First-principles data

| Formula | Symmetry | System | Method | Result |
|---|---|---|---|---|
| CdAlAsSe | Pca21 | carriers: holes | HSE | hole density-of-states effective mass (HSE06) 0.59 m₀; assured HSE06 hole DOS effective mass 0.59 m₀; Nv*K* for holes (HSE06) 0.8; assured HSE06 complexity factor for holes 0.8 |
| CsAg | Fm-3m | - | HSE06 with spin-orbit coupling where it matters, at 300 K | hole density-of-states effective mass (HSE06) 1.75 m₀ |
| Cu2HgS3SeSi | No. 8 | - | HSE06 with spin-orbit coupling where it matters, at 300 K | hole density-of-states effective mass (HSE06) 1.09 m₀ |
| Si16BC14N | P-42m | - | HSE06 with spin-orbit coupling where it matters, at 300 K | hole density-of-states effective mass (HSE06) 2.80 m₀ |